According to PBEsol, tetragonal AgCsCl2 has a lowest zone-center optical phonon frequency (negative if imaginary) of 30.59 cm⁻¹.
At the r2SCAN level, tetragonal CsGe (I4_1/acd) shows an electron occupation of the 5p subshell per cesium atom of 5.9, an occupied Cs 5p band centre relative to the VBM of -9.86 eV, an electron occupation of the 4s subshell per germanium atom of 1.6, an occupied Ge 4s band centre relative to the VBM of -6.85 eV, an electron occupation of the 4p subshell per germanium atom of 3.0 and an occupied Ge 4p band centre relative to the VBM of -1.42 eV.